First-principles data

orthorhombic Sc₆CuC₄ (#63) | r2SCAN | mean ε2 over 800–2500 nm (interband only, no Drude term) 17